| formula | space group | theory | nearest neighbours (H–O) [Å] | nearest neighbours (H–C) [Å] | nearest neighbours (C–O) [Å] | nearest neighbours (N–C) [Å] | nearest neighbours (C–C) [Å] | nearest neighbours (C–Cl) [Å] |
|---|---|---|---|---|---|---|---|---|
| C16H12Cl4CuN2O5 | P-1 | r2SCAN+rVV10 | 0.99 | 1.08 | 1.23 | 1.33 | 1.36 | 1.77 |